Simulation summary

* MnS in Cmc21: PBEsol conventional cell volume (Z = 4) 154.5 Å³
* TiNbCu in I4mm: r²SCAN+rVV10 unit cell volume (6 atoms) 92.46 Å³
* Nd2Fe3CoSi4 in C222: r²SCAN cell volume (20 atoms) 323.2 Å³
* V6AlSn in Pm-3: r²SCAN unit cell volume 114.9 Å³, number of formula units Z 1
* Cu2GaBSe4 in I-4: HSE06 volume of the conventional unit cell (16 atoms) 312.2 Å³
* HfPt4 in I4/m: r²SCAN unit cell volume (Z = 2) 160.8 Å³
* TlFe2F7 in Pmc2_1: r²SCAN+U unit cell volume (20 atoms) 285.4 Å³, volume per atom 14.27 Å³
* Pt3Ga4Ge3 in Im-3m: r²SCAN cell volume V 697.2 Å³, number of atoms in the cell 40